formula  symmetry  functional  ΔH_f [eV/atom]
Sc4Mg  I4/mmm  r²SCAN  0.0